First-principles data

Sn2TiTe3Se3 (P1) by PBEsol+DMFT => coefficient of the T-linear term in the electronic heat capacity 10.485 mJ/(mol K²)
Co3Al2Ge (Cmmm) by PBEsol+DMFT => coefficient of the T-linear term in the electronic heat capacity 29.676 mJ/(mol K²)